DFT results

| formula | space group | case | functional | remark | result |
|---|---|---|---|---|---|
| NiRh6Ir | C2/m | - | r2SCAN | - | nearest neighbours (Ni–Rh) 2.64 Å; nearest neighbours (Rh–Rh) 2.64 Å; nearest neighbours (Rh–Ir) 2.67 Å |
| Mg6PtSn2 | Immm | - | r2SCAN | - | bulk modulus 51 GPa |
| NO2 | P-1 | (011) surface | r2SCAN+rVV10 | - | surface energy 0.24 J/m² |
| As2Te3 | P-1, no. 2 | Si_As, sublattice concentration 1/14 | HSE06+D3(BJ) | doubtful: it includes the strain energy of another functional's geometry | substitution energy 0.23 eV |
| La6Ir3Se | P2_1/m, no. 11 | - | r2SCAN | - | nearest neighbours (La–Ir) 2.77 Å; nearest neighbours (La–Se) 3.19 Å |
| Ca2Ni3O8 | C2/m, no. 12 | electrons in the conduction band | r2SCAN+U + spin-orbit coupling | The undoped crystal's own electrons and holes change the coefficient by 10 μV/K or more up to 10¹⁹ per cm³ at 900 K, and the second set's often at heavier doping and lower temperature too. Those values hang on the gap, and on giving electrons and holes the same relaxation time. HSE06 gives these bands a gap of 2.47 eV | Seebeck coefficient at 900 K (doping 1e+18 per cm³) -454 μV/K; Seebeck coefficient at 900 K (doping 1e+19 per cm³) -592 μV/K; Seebeck coefficient at 900 K (doping 1e+20 per cm³) -405 μV/K; Seebeck coefficient at 900 K (doping 1e+21 per cm³) -208 μV/K |
| Zr2PdZn6 | P-3m1, no. 164 | - | r2SCAN | - | permittivity at 633 nm (ε1) -4.8; permittivity at 633 nm (ε2) 16 |
| Li2HfO3 | C2/c, no. 15 | Li_Hf | r2SCAN with HSE06 band edges | - | unpaired electrons (charge -2) 1; unpaired electrons (charge -3) 0.00 |
| Sr3CaN2I2 | Cm, no. 8 | - | r2SCAN+rVV10 | - | electrons per atom (filled shells, N 2p) 4.9; band centre from the valence band top (filled shells, N 2p) -0.36 eV; electrons per atom (filled shells, I 5p) 5.7; band centre from the valence band top (filled shells, I 5p) -3.25 eV |
| Rb4LiCe3Se8 | R-3m, no. 166 | - | r2SCAN+rVV10 | - | states at the Fermi level 0.92 per eV per atom |
| FeCoY glass (atomic ratio Fe:Co:Y = 66:20:14) | - | - | r2SCAN | a learned potential made the glass | density 7.054 g/cm³; formation energy 0.080 eV/atom |
| Ca2MgPt2Sn3 | Cm, no. 8 | - | r2SCAN | - | bulk modulus 74 GPa |
| K4ScNp3S8 | R-3m | - | r2SCAN+rVV10 | - | site moments (Sc) 0.06 μB; site moments (Np) 3.62 μB |
| YOCl | R-3m | - | r2SCAN+U, at the ground state's structure | - | estimated depth of Ce³⁺'s 5d level below the conduction band 0.54 eV |
| Mg4ZnSe5 | R3m | electrons | r2SCAN + spin-orbit coupling | - | highest power factor over relaxation time (300 K) 2.0 ×10¹⁰ W/(m K² s); highest power factor over relaxation time (600 K) 5.3 ×10¹⁰ W/(m K² s); highest power factor over relaxation time (900 K) 8.4 ×10¹⁰ W/(m K² s) |
| YbGa4Ge2 | I4cm, no. 108 | - | r2SCAN | - | electrons per atom (filled shells, Ga 4p) 2.0; band centre from the Fermi level (filled shells, Ga 4p) -3.90 eV; electrons per atom (filled shells, Ge 4s) 1.3; band centre from the Fermi level (filled shells, Ge 4s) -8.51 eV; electrons per atom (filled shells, Ge 4p) 2.5; band centre from the Fermi level (filled shells, Ge 4p) -3.57 eV |
| Ca6Sb2AsP | P21/c | - | r2SCAN+rVV10 | - | field gradient Vzz (Sb) -4.86 ×10²¹ V/m²; field gradient's asymmetry (Sb) 0.41; quadrupole coupling size (Sb) 63.8 MHz; highest NQR line (Sb) 18.6 MHz; field gradient Vzz (As) 4.05 ×10²¹ V/m²; field gradient's asymmetry (As) 0.98 |
| Ti3S4 | C2/m, no. 12 | - | r2SCAN | - | log moment slope with log volume 0.97; hydrostatic bulk modulus 93.3 GPa |
| LaMg2Rh | Cmcm, no. 63 | - | r2SCAN | - | bulk modulus 52 GPa |
| Zn(HSeO3)2·2H2O | P2_1/c, no. 14 | - | HSE06 | - | calculated band gap 5.90 eV |
| perovskite KVF3 | Pm-3m, no. 221 | - | r2SCAN+U and HSE06 | - | strongest infrared line 479 cm-1; strongest infrared line's intensity 771 km/mol; total infrared intensity 1061 km/mol; highest polar longitudinal frequency 567 cm-1 |
| K2In2B2P4O16(OH)2 | P-1 | - | r2SCAN | - | electrons per atom (filled shells, H 1s) 0.3; band centre from the valence band top (filled shells, H 1s) -6.49 eV; electrons per atom (filled shells, B 2p) 1.1; band centre from the valence band top (filled shells, B 2p) -6.40 eV; electrons per atom (filled shells, P 3p) 1.1; band centre from the valence band top (filled shells, P 3p) -4.99 eV |
| Cu8Al | I4/mmm, no. 139 | - | r2SCAN | metallic, and in good metals electrons carry most of the heat | bulk over shear modulus 2.83; longitudinal sound speed 5.25 km/s; transverse sound speed 2.57 km/s; mean sound speed 2.89 km/s; Debye temperature 379 K; minimum lattice thermal conductivity 1.1 W/(m K) |
| TcCl3 | C2/m | at 300 K | r2SCAN+rVV10 | - | median free path (heat carriers) 48 nm; median speed (heat carriers) 2.7 km/s; median lifetime (heat carriers) 15 ps |